r2SCAN meta-GGA predicts that barium copper arsenide (BaCuAs) [No. 187] has a bulk modulus of 57 GPa.
GGA-PBEsol predicts that sodium yttrium bismuth oxide (Na$_2$YBiO$_4$) [No. 10] has a transverse speed of sound in a polycrystal of 2.817 km/s and an elastic Debye temperature of 383.8 K.
PBEsol+SOC gives the (110) face of Hf-Mn-Ir compound Hf$_3$MnIr$_2$ [No. 123] (t$_{film}$ = 4.6 Å) a largest spin moment on one atom of 2.638 μB and a largest orbital moment on one atom, in size of 0.018 μB.
GGA-PBEsol gives indium gallium nitride (In$_2$Ga$_5$N$_7$) [No. 119] a lowest optical phonon at the zone centre (negative if imaginary) of 73.65 cm⁻¹.
r2SCAN meta-GGA gives the Mn-Ni-Ga compound Mn$_2$Ni$_3$Ga [No. 164] a magnetisation of 1.54 T and a spin polarisation at Fermi level of -60 %.
r2SCAN meta-GGA predicts that tantalum gold gallium carbide (Ta$_4$AuGaC$_2$) [No. 187] has a states at the Fermi level of 0.34 per eV per atom.
GGA-PBEsol gives the Y-Au-Zn compound Y$_4$AuZn [No. 123] (remark: without LO-TO splitting) a highest zone-center phonon of 145 cm⁻¹.
r2SCAN meta-GGA predicts that calcium aluminum oxide (CaAl$_2$O$_4$) [No. 4] has an elastic constant (C46) of 3.6 GPa.
r2SCAN meta-GGA predicts that rubidium thorium molybdenum oxide (Rb$_8$ThMo$_6$O$_{24}$) [No. 15] has a computed least direct gap with spin-orbit coupling of 4.47 eV.
r2SCAN meta-GGA gives Ca$_3$SbO$_6$ [No. 148] a sizes of spin moments (with spin-orbit coupling, O) of 0.16 μB and a net spin moment (with spin-orbit coupling) of 1.00 μB per formula unit.
r2SCAN meta-GGA gives Li2Cu3(SeO3)2(SeO4)2 [C2/c] (at 300 K) a median free path (heat carriers) of 28 nm, a median speed (heat carriers) of 2.0 km/s and a median lifetime (heat carriers) of 12 ps.
r2SCAN meta-GGA gives neptunium oxide (NpO$_3$) [No. 140] an electron density of states mass of 3.6 m_e, an effective density of conduction states at 300 K of 1.7e+20 per cm³, a distance to the next conduction band of its spin of 0.11 eV and a distance to the next valence band of its spin of 0.52 eV.
r2SCAN meta-GGA gives Mg4WRh5 [P4/mmm] a bulk modulus of 144 GPa.
r2SCAN meta-GGA predicts that indium tungsten oxide (In$_2$WO$_6$) [No. 136] (absolute temperature 300 K) has a median free path (heat carriers) of 43 nm, a median speed (heat carriers) of 3.0 km/s and a median lifetime (heat carriers) of 11 ps.
r2SCAN meta-GGA predicts that BaAg2BiF8 [Pmn21] has a states at the Fermi level of 0.59 per eV per atom.
r²SCAN+U predicts that manganese platinum oxide (MnPtO$_4$) [No. 14] has a sizes of spin moments (with spin-orbit coupling, Mn) of 2.57 μB.